Task: estimate the r²SCAN result for Pd$_2$NbTi [P4/mmm, No. 123].
Answer: absolute value of the nuclear quadrupole coupling constant of niobium 12.7 MHz, highest-frequency Nb NQR line 2.12 MHz, palladium electric field gradient (V$_{zz}$) 0.29 ×10²¹ V/m², asymmetry parameter of the electric field gradient at Pd 0.35, absolute value of the nuclear quadrupole coupling constant of palladium 4.55 MHz and highest-frequency Pd NQR line 1.34 MHz

Q: What does r²SCAN give for Cr$_4$GaAgSe$_8$ [F$\bar{4}$3m, No. 216]?
A: The frequency-pressure slope of the highest phonon mode is 5.5 cm-1/GPa, the Grüneisen parameter of the highest-frequency mode is 1.39, the minimum of −∂ln ω$_i$/∂ln V over modes with ω$_i$ ≥ 50 cm-1 is -0.1 and the K is 74 GPa.

Task: estimate the r²SCAN result for the (001) surface of Ba2In2O5 [C2/c] (ending in half a plane of BaO2 over In, from the bulk band edges).
Answer: CBM depth below vacuum 3.9 eV

Task: estimate the r2SCAN+SOC result for AlCr$_6$Ge [Pm$\bar{3}$, No. 200] (same cell size and shape as Mo$_6$AlGe).
Answer: calculated bandgap 0.0 eV

Task: estimate the r²SCAN result for Ca$_3$Na$_5$SbN [P4mm, No. 99] (wavelength: 800, thickness: 10).
Answer: minimum ħω_p over polarizations 0.20 eV, intermediate principal plasma energy normalized to the largest 1, reflectance at 800 nm 73 %, plasmonic quality factor −ε$_1$/ε$_2$ at 800 nm 2.12, lightness L* 54 and color coordinate a* 21

Q: What does r²SCAN give for a (010)-oriented surface of WYB$_4$ [Pbam, No. 55] (top layer B, then B and Y)?
A: The surface energy γ is 2.7 J/m2.

Task: estimate the r2SCAN+rVV10 result for AlNaCs$_2$Br$_6$ [P$\bar{3}$m1, No. 164].
Answer: m$_e$* (∥ ab) 0.43 m0 and electron effective mass along c 1.0 m0

Task: estimate the r²SCAN result for SrAgGa3 [I-4m2].
Answer: average Bader volume of Sr 19.3 Å^3, average Bader volume of Ag 22.9 Å^3 and average Bader volume of Ga 21.2 Å^3

Q: What does r2SCAN+rVV10 give for a ZnSnSb$_2$(110) [I$\bar{4}$2d]/InGaSb$_2$(100) [P$\bar{4}$m2] [zincblende (110)] heterostructure (remark: not checked against measurements)?
A: The valence band discontinuity ΔE$_v$ (positive if higher in the film) is 0.03 eV and the conduction band discontinuity ΔE$_c$ (positive if higher in the film) is 0.23 eV.

Q: What does DD-PBE0+SOC give for YCuGeS₃ [P2₁/m, No. 11] (on the lattice of YCuSnS3)?
A: The calculated minimum direct energy gap is 2.040 eV.

Q: What does r2SCAN+rVV10 give for a-Si$_{45}$C$_{22}$H$_{22}$N$_{11}$ (density 2.372 g/cm³) (remark: a learned potential made the glass)?
A: The harmonic c$_V$ at 100 K is 0.210 J/(g K), the harmonic c$_V$ at 150 K is 0.385 J/(g K), the harmonic c$_V$ at 200 K is 0.547 J/(g K), the harmonic c$_V$ at 250 K is 0.688 J/(g K), the harmonic c$_V$ at room temperature is 0.805 J/(g K) and the harmonic c$_V$ at 400 K is 0.977 J/(g K).

Q: What does r2SCAN+rVV10 give for Ir$_8$K$_5$B$_8$ [I4/mmm, No. 139]?
A: The magnetic moment is 0.0 Bohr magnetons per atom.